KNbB$_2$O$_6$ [Pmn2$_1$]
functional: r2SCAN
low-frequency dielectric constant: 10.5

MgAl$_2$Se$_4$ [Fd$\bar{3}$m]
functional: r2SCAN+rVV10
low-frequency dielectric constant: 10.9